First-principles data

Within r²SCAN+rVV10, amorphous B70P30 oxide (remark: a learned potential made the glass) is found to have a harmonic specific heat at 500 K of 1.11 J/g·K and a harmonic specific heat at 600 K of 1.20 J/g·K.